DFT results

Compound  Space group  System  Method  Result
C<sub>15</sub>H<sub>18</sub>FeLiN  P-1  -  r²SCAN+rVV10 shifted to the HSE06 gap  photon energy at which the direct absorption coefficient reaches 1 μm⁻¹ 4.72 eV; computed blueshift of the absorption onset from the bandgap 0.03 eV; photon energy at which the direct absorption coefficient reaches 10 μm⁻¹ 6.15 eV; α<sub>dir</sub>(589 nm) 0.00 per μm; theoretical maximum power conversion efficiency of a 0.5 μm thick solar cell from direct absorption 0.0 %
PuPa<sub>2</sub>Ca<sub>3</sub>N<sub>6</sub>  C2/m  -  DFT (r2SCAN)  enthalpy of formation -1.62 eV/atom
Zr3Pd3Sb4  I-43d  at 300 K  DFT (r2SCAN)  ω at 50% κ<sub>ph</sub> accumulation 37 1/cm; ω at 90% κ<sub>ph</sub> accumulation 117 1/cm
Ga<sub>2</sub>Cr<sub>2</sub>SeS<sub>5</sub>  Cm  ferromagnetic (001) sheets with alternating magnetization  DFT (r2SCAN)  computed lowest direct band-gap energy E<sub>dir</sub> 1.775 eV